Computed values

formula & space group & case & theory & surface EA [eV] \\
\hline
(001)-oriented IrAsTe surface & P2_13, #198 & slab thickness = 12.3 Å & r²SCAN+rVV10 & 4.61 \\